First-principles data

monoclinic Cu4GeS3Se3Ti (#8), 2/2 SL by r²SCAN → density 4.913 g/cc, avg. NN distance rNN 2.311 Å, a 6.665 Å, b-axis lattice constant 11.34 Å, length of lattice vector c 12.91 Å, interaxial angle β in the conventional cell 101.1 °
trigonal Al2C2MnV3 (#156) by PBEsol → density 5.134 g/cc, avg. NN distance rNN 2.153 Å, a 2.882 Å, length of lattice vector c 12.85 Å, avg. NN distance at the Mn site (3 neighbors) 1.916 Å
Hf-Al-Zr-O glass (cation ratio Hf:Al:Zr = 71:19:10) by r2SCAN+rVV10 (remark: a learned potential made the glass) → density 8.08 g/cc
W5AuBi (Pm) by r²SCAN → density 16.77 g/cc, E_compound − E_competing phases 52 meV/atom, cohesion energy 6.46 eV/atom, density of states at the Fermi level 0.44 per eV per atom